First-principles data

- CsNa$_{2}$I$_{3}$ (space group Immm, orthorhombic): r2SCAN+rVV10 volume of the conventional unit cell (12 atoms) 498.2 Å³
- Sb2SO6 (space group C2/c): MACE-MPA-0+D3(BJ) (machine-learned potential) volume of the conventional unit cell (Z = 4) 500.3 Å³
- Sr5Ca6La (space group Immm): r²SCAN volume of the conventional unit cell 1152 Å³, number of formula units Z 2
- NpPd$_{2}$Ge$_{2}$ (space group I4/mmm, tetragonal): MACE-MPA-0 (machine-learned potential) volume of the conventional unit cell 185.8 Å³, number of formula units Z 2, volume per atom 18.58 Å³
- KCdSb (space group P4/nmm, tetragonal): r2SCAN+rVV10 volume of the conventional unit cell 188.3 Å³, number of formula units Z 2
- Sr$_{2}$NiGe (space group R3m, rhombohedral): SevenNet-0 (machine-learned potential) volume of the conventional unit cell (hexagonal axes) 400.5 Å³, number of atoms in the cell 12, volume per atom 33.37 Å³
- BaMnFeS$_{4}$ (space group C2/m, monoclinic): r²SCAN volume of the conventional unit cell 688.0 Å³, number of formula units Z 4
- TiV3O6 (space group R3): HSE volume of the conventional unit cell (hexagonal axes, Z = 3) 306.0 Å³, volume per atom 10.20 Å³